Crystal & Symmetry & Functional & Minimum optical phonon frequency at q = 0 (r2SCAN, imaginary given as negative) [cm^-1] & max. phonon frequency at q = 0 (r2SCAN, without NAC) [cm^-1] & Minimum r2SCAN phonon frequency at cell-doubling zone-boundary points (negative if imaginary) [cm^-1] & r²SCAN minimum phonon frequency (negative if imaginary, otherwise set to 0) [cm^-1] & Maximum phonon frequency (r2SCAN) [cm^-1] & Average phonon frequency ⟨ω⟩ calculated with r2SCAN [cm^-1] \\
\hline
rock-salt HfN & Fm-3m & r2SCAN, harmonic & 492 & 492 & 118 & 0 & 535 & 313 \\
YCd$_2$AsSe$_2$ & P-3m1 & r2SCAN+rVV10, harmonic & 15 & 221 & 12 & 0 & 247 & 121 \\
HfTe & P4/nmm & r2SCAN+rVV10, harmonic & 66 & 154 & 28 & 0 & 176 & 118 \\
Fe$_7$Ga$_4$Al$_{20}$ & Pm-3 & r2SCAN, harmonic & 50 & 452 & 46 & 0 & 480 & 257 \\